DFT results

Q: What does PET-OMAD-S (machine-learned potential) give for rutile PtO₂ [P4₂/mnm]?
A: The cell volume V (6 atoms) is 64.87 Å³.

Q: What does DFT-HSE06 give for awaruite (Ni₃Fe)?
A: The cell volume V is 45.03 Å³ and the number of formula units Z is 1.

Q: What does LAK give for K₂ZrWO₆ [Fm3̄m]?
A: The cell volume V is 533.1 Å³, the number of formula units Z is 4 and the volume per atom is 13.33 Å³.

Q: What does r²SCAN+rVV10 give for CoPtW₂P₄ [P3̄m1]?
A: The cell volume V is 111.7 Å³ and the number of atoms in the cell is 8.

Q: What does DFT-r2SCAN give for Sc₁₆ZnGa₇Al₈ [Fm3̄m]?
A: The cell volume V is 2423 Å³ and the number of atoms in the cell is 128.

Q: What does DFT-r2SCAN give for BeInAlS₄ [Pnma]?
A: The cell volume V is 520.8 Å³ and the number of atoms in the cell is 28.

Q: What does DFT-r2SCAN give for Li4NiFe3O8 [C2/m]?
A: The cell volume V (32 atoms) is 283.5 Å³ and the volume per atom is 8.860 Å³.

Task: estimate the DFT-PBEsol result for Nb2V2CN3 [Cmmm].
Answer: cell volume V 155.7 Å³ and number of atoms in the cell 16

Task: estimate the PET-MAD-S 1.6+D3(BJ) (machine-learned potential) result for SrTiV₂O₈ [C2/m].
Answer: cell volume V 337.8 Å³ and number of atoms in the cell 24

Q: What does DFT-r2SCAN give for Zr₂Be₂I [P6̄m2]?
A: The cell volume V is 90.55 Å³, the number of atoms in the cell is 5 and the volume per atom is 18.11 Å³.

Task: estimate the DFT-PBEsol result for Ba4Sb3 [I-43d].
Answer: cell volume V (28 atoms) 1101 Å³ and volume per atom 39.32 Å³

Q: What does DFT-r2SCAN give for Be2B2O5 [Imm2]?
A: The cell volume V (Z = 2) is 127.1 Å³.

Q: What does DFT (LDA) give for TiCu4 [I4/m]?
A: The cell volume V is 116.3 Å³ and the number of formula units Z is 2.

Task: estimate the SevenNet-l3i5 (machine-learned potential) result for Ga₃AlO₆ [R3].
Answer: cell volume V (hexagonal axes) 291.5 Å³, number of formula units Z 3 and volume per atom 9.715 Å³

Task: estimate the SCAN result for Mn₇SiO₁₂ [I4₁/acd].
Answer: cell volume V (Z = 8) 1658 Å³

Task: estimate the GFN1-xTB (tight binding) result for Pd.
Answer: cell volume V (4 atoms) 63.32 Å³

Q: What does DFT-r2SCAN give for Zr₄Co₇Ge₆ [Im3̄m]?
A: The cell volume V (Z = 2) is 484.2 Å³ and the volume per atom is 14.24 Å³.

Task: estimate the DFT-PBEsol result for InGa₄AlN₆ [R3].
Answer: cell volume V (hexagonal axes, 36 atoms) 425.5 Å³

Task: estimate the PET-OMat-S (machine-learned potential) result for NbWOs6 [P-3m1].
Answer: cell volume V 240.6 Å³ and number of formula units Z 2

Q: What does DFT-r2SCAN give for Er₃Rh₃Ga₈ [Immm]?
A: The cell volume V is 490.6 Å³, the number of atoms in the cell is 28 and the volume per atom is 17.52 Å³.

Q: What does DFT-r2SCAN give for HfAgZn11 [C2/m]?
A: The cell volume V is 385.8 Å³ and the number of atoms in the cell is 26.

Q: What does r²SCAN+D3(BJ)-ATM give for Bi2O3 [Fdd2]?
A: The cell volume V (Z = 8) is 686.0 Å³ and the volume per atom is 17.15 Å³.

Q: What does DFT-r2SCAN give for Na₄Ba₂SrCaBi₄ [C2/m]?
A: The cell volume V is 817.3 Å³ and the number of atoms in the cell is 24.

Task: estimate the DFT-r2SCAN result for Nb₆AlSb [Pm3̄].
Answer: cell volume V 143.6 Å³ and number of formula units Z 1